DFT results

crystal	space group	system	theory	remark	result
magnesium tin oxide (MgSn2O3)	Pnma	valence-band holes	r2SCAN + spin-orbit coupling	-	(S²σ/τ)_max at T = 600 K 14 ×10¹⁰ W/(m K² s); (S²σ/τ)_max at T = 900 K 22 ×10¹⁰ W/(m K² s)
rock-salt CsBr	Fm-3m	electrons	HSE06 + spin-orbit coupling	-	(S²σ/τ)_max at T = 300 K 2.5 ×10¹⁰ W/(m K² s); (S²σ/τ)_max at T = 600 K 7.1 ×10¹⁰ W/(m K² s); (S²σ/τ)_max at T = 900 K 19 ×10¹⁰ W/(m K² s)
RhAsS4	C2/m	conduction electrons	HSE06 + spin-orbit coupling	-	(S²σ/τ)_max at T = 300 K 16 ×10¹⁰ W/(m K² s); (S²σ/τ)_max at T = 600 K 37 ×10¹⁰ W/(m K² s); (S²σ/τ)_max at T = 900 K 50 ×10¹⁰ W/(m K² s)
Sr2GeO4	P21/c	electrons	HSE06 + spin-orbit coupling	-	(S²σ/τ)_max at T = 600 K 7.2 ×10¹⁰ W/(m K² s); (S²σ/τ)_max at T = 900 K 13 ×10¹⁰ W/(m K² s)
calcium lanthanum rhodium oxide (Ca3LaRhO6)	R-3c	valence-band holes	HSE06 + spin-orbit coupling	-	(S²σ/τ)_max at T = 300 K 14 ×10¹⁰ W/(m K² s); (S²σ/τ)_max at T = 600 K 19 ×10¹⁰ W/(m K² s); (S²σ/τ)_max at T = 900 K 21 ×10¹⁰ W/(m K² s)
Sr4LaO(BO3)3	Cm	valence-band holes	r2SCAN + spin-orbit coupling	-	(S²σ/τ)_max at T = 300 K 8.2 ×10¹⁰ W/(m K² s); (S²σ/τ)_max at T = 600 K 7.8 ×10¹⁰ W/(m K² s); (S²σ/τ)_max at T = 900 K 7.5 ×10¹⁰ W/(m K² s)
Ba2TaO3N	Cmcm	valence-band holes	HSE06 + spin-orbit coupling	-	(S²σ/τ)_max at T = 300 K 9.2 ×10¹⁰ W/(m K² s); (S²σ/τ)_max at T = 600 K 17 ×10¹⁰ W/(m K² s); (S²σ/τ)_max at T = 900 K 24 ×10¹⁰ W/(m K² s)
NH4BPO4F	P2_13	conduction electrons	r2SCAN + spin-orbit coupling	-	(S²σ/τ)_max at T = 300 K 3.1 ×10¹⁰ W/(m K² s); (S²σ/τ)_max at T = 600 K 8.8 ×10¹⁰ W/(m K² s); (S²σ/τ)_max at T = 900 K 16 ×10¹⁰ W/(m K² s)
cubic CsPbCl3	Pm-3m	conduction electrons	r2SCAN + spin-orbit coupling	-	(S²σ/τ)_max at T = 300 K 1.7 ×10¹⁰ W/(m K² s); (S²σ/τ)_max at T = 600 K 4.8 ×10¹⁰ W/(m K² s); (S²σ/τ)_max at T = 900 K 10 ×10¹⁰ W/(m K² s)
lanthanum magnesium platinum oxide (La2MgPtO6)	R-3	valence-band holes	r2SCAN + spin-orbit coupling	-	(S²σ/τ)_max at T = 300 K 13 ×10¹⁰ W/(m K² s); (S²σ/τ)_max at T = 600 K 16 ×10¹⁰ W/(m K² s); (S²σ/τ)_max at T = 900 K 14 ×10¹⁰ W/(m K² s)
ZnIn2TeS3	P1	valence-band holes	HSE06 + spin-orbit coupling	-	(S²σ/τ)_max at T = 300 K 8.8 ×10¹⁰ W/(m K² s); (S²σ/τ)_max at T = 600 K 26 ×10¹⁰ W/(m K² s); (S²σ/τ)_max at T = 900 K 41 ×10¹⁰ W/(m K² s)
bismuth indium sulfide (BiInS3)	P2_1/m	valence-band holes	HSE06 + spin-orbit coupling	-	(S²σ/τ)_max at T = 300 K 23 ×10¹⁰ W/(m K² s); (S²σ/τ)_max at T = 600 K 43 ×10¹⁰ W/(m K² s); (S²σ/τ)_max at T = 900 K 59 ×10¹⁰ W/(m K² s)
BaSc2(SeO3)4	P-1	conduction electrons	r2SCAN + spin-orbit coupling	-	(S²σ/τ)_max at T = 300 K 12 ×10¹⁰ W/(m K² s); (S²σ/τ)_max at T = 600 K 15 ×10¹⁰ W/(m K² s); (S²σ/τ)_max at T = 900 K 17 ×10¹⁰ W/(m K² s)
calcium yttrium telluride (CaY2Te4)	P2/m	conduction electrons	HSE06 + spin-orbit coupling	-	maximum PF/τ at 300 K with a Seebeck coefficient of at least 100 μV/K in magnitude 6.3 ×10¹⁰ W/(m K² s); maximum PF/τ at 600 K with a Seebeck coefficient of at least 100 μV/K in magnitude 27 ×10¹⁰ W/(m K² s)
barium magnesium phosphide (BaMg2P2)	P-3m1	valence-band holes	HSE06 + spin-orbit coupling	-	(S²σ/τ)_max at T = 300 K 15 ×10¹⁰ W/(m K² s); (S²σ/τ)_max at T = 600 K 46 ×10¹⁰ W/(m K² s); (S²σ/τ)_max at T = 900 K 83 ×10¹⁰ W/(m K² s)
Al5O6(BO3)	Cmc2_1	conduction electrons	HSE06 + spin-orbit coupling	-	(S²σ/τ)_max at T = 300 K 2.9 ×10¹⁰ W/(m K² s); (S²σ/τ)_max at T = 600 K 8.1 ×10¹⁰ W/(m K² s); (S²σ/τ)_max at T = 900 K 15 ×10¹⁰ W/(m K² s)
C4H14CaN2O7	P-1	conduction electrons	r2SCAN + spin-orbit coupling	-	(S²σ/τ)_max at T = 300 K 5.9 ×10¹⁰ W/(m K² s); (S²σ/τ)_max at T = 600 K 8.4 ×10¹⁰ W/(m K² s); (S²σ/τ)_max at T = 900 K 9.4 ×10¹⁰ W/(m K² s)
Li4Ca3Si2N6	C2/m	conduction electrons	HSE06 + spin-orbit coupling	-	(S²σ/τ)_max at T = 300 K 5.9 ×10¹⁰ W/(m K² s); (S²σ/τ)_max at T = 600 K 15 ×10¹⁰ W/(m K² s); (S²σ/τ)_max at T = 900 K 26 ×10¹⁰ W/(m K² s)
BaZn(BO3)F	P-6	conduction electrons	r2SCAN + spin-orbit coupling	-	(S²σ/τ)_max at T = 300 K 2.9 ×10¹⁰ W/(m K² s); (S²σ/τ)_max at T = 600 K 8.1 ×10¹⁰ W/(m K² s); (S²σ/τ)_max at T = 900 K 14 ×10¹⁰ W/(m K² s)
Cd3ZnO4	Pmn21	electrons	r2SCAN + spin-orbit coupling	The undoped crystal's own electrons and holes change the coefficient by 10 μV/K or more up to 10¹⁸ per cm³ at 600 K and up to 10¹⁹ at 900 K, and the second set's often at heavier doping and lower temperature too. Those values hang on the gap, and on giving electrons and holes the same relaxation time. r2SCAN usually makes a gap too narrow. HSE06 gives these bands a gap of 1.29 eV	(S²σ/τ)_max at T = 300 K 1.0 ×10¹⁰ W/(m K² s); (S²σ/τ)_max at T = 600 K 3.0 ×10¹⁰ W/(m K² s); (S²σ/τ)_max at T = 900 K 6.0 ×10¹⁰ W/(m K² s)
calcium silver tantalum oxide (Ca2AgTaO6)	P2_1/m	valence-band holes	r2SCAN + spin-orbit coupling	The undoped crystal's own electrons and holes change the coefficient by 10 μV/K or more up to 10¹⁸ per cm³ at 600 K and up to 10¹⁹ at 900 K, and the second set's often at heavier doping and lower temperature too. Those values, of which some even have their sign reversed, hang on the gap, and on giving electrons and holes the same relaxation time. r2SCAN usually makes a gap too narrow. HSE06 gives these bands a gap of 1.67 eV	(S²σ/τ)_max at T = 300 K 30 ×10¹⁰ W/(m K² s); (S²σ/τ)_max at T = 600 K 41 ×10¹⁰ W/(m K² s); (S²σ/τ)_max at T = 900 K 41 ×10¹⁰ W/(m K² s)
wurtzite BN	-	conduction electrons	HSE06 + spin-orbit coupling	-	(S²σ/τ)_max at T = 300 K 5.5 ×10¹⁰ W/(m K² s); (S²σ/τ)_max at T = 600 K 16 ×10¹⁰ W/(m K² s); (S²σ/τ)_max at T = 900 K 28 ×10¹⁰ W/(m K² s)
Al2CS	P-4m2	valence-band holes	HSE06 + spin-orbit coupling	-	maximum PF/τ at 300 K with a Seebeck coefficient of at least 100 μV/K in magnitude 7.0 ×10¹⁰ W/(m K² s)
lutetium gold germanide (LuAuGe)	P6_3mc	conduction electrons	r2SCAN + spin-orbit coupling	The undoped crystal's own electrons and holes change the coefficient by 10 μV/K or more up to 10²¹ per cm³ at 300 K, up to 10²¹ at 600 K and up to 10²¹ at 900 K, and the second set's often at heavier doping and lower temperature too. Those values hang on the overlap, and on giving electrons and holes the same relaxation time. r2SCAN can close a real gap	(S²σ/τ)_max at T = 300 K 26 ×10¹⁰ W/(m K² s); (S²σ/τ)_max at T = 600 K 53 ×10¹⁰ W/(m K² s); (S²σ/τ)_max at T = 900 K 59 ×10¹⁰ W/(m K² s)